DFT results

Al2GaN3 (aluminum gallium nitride) (Immm) was studied in vdW-DF-cx, where its directional harmonic mean hole mass ⟨1/m_h*⟩⁻¹ equals 0.722 m_0.